Calculated properties

r2SCAN+U run on YCu8Mn7O16 (#2) (remark: the magnetic order is undecided) finished: net moment = 4.00 μB/formula unit
r2SCANh run on CsGdZnTe3 (Cmcm) (remark: in its own antiferromagnetic order) finished: net moment = 0.00 μB/formula unit
LDA run on MnB2 (manganese diboride) (#191) (remark: not the ground state) finished: total spin moment = 1.72 μB/formula unit
BEEF-vdW run on Ca4GdO(BO3)3 (calcium gadolinium oxoborate) (#8) finished: net moment = 7.00 μB per formula unit